Crystal  Symmetry  Method  Result
Ca2Mn6P5  I4/mmm  GGA-PBE  volume of the conventional unit cell 388.7 Å³; number of atoms in the cell 26
MoCoP  Pnma  r²SCAN  volume of the conventional unit cell 143.1 Å³; number of atoms in the cell 12; volume per atom 11.93 Å³
Pr2Co2Si2I  P21/m  r²SCAN  volume of the conventional unit cell (Z = 2) 308.1 Å³
cubic CaTiO3  -  rigid-ion Morse (force field)  volume of the conventional unit cell (Z = 1) 56.97 Å³; volume per atom 11.39 Å³
YSc3Te6  Pm  r²SCAN+rVV10  volume of the conventional unit cell (Z = 1) 312.8 Å³; volume per atom 31.28 Å³
orthorhombic PbBr2  -  BLYP  volume of the conventional unit cell (Z = 4) 726.2 Å³; volume per atom 60.52 Å³
Ti2WAl2  C2/m  PET-OMat-S (machine-learned potential)  volume of the conventional unit cell (Z = 2) 161.2 Å³
Mg2Cd2ZnS5  Imm2  MACE-MPA-0+D3(BJ) (machine-learned potential)  volume of the conventional unit cell 457.3 Å³; number of formula units Z 2